Task: estimate the r2SCAN meta-GGA result for a dilute Bi solute in Co3Ir7 [C2/m].
Answer: bismuth heat of solution 2.08 eV, Bi dissolution enthalpy under solute-saturated conditions 2.16 eV and V(cell with one Bi solute) − V(pristine cell) 8.9 Å³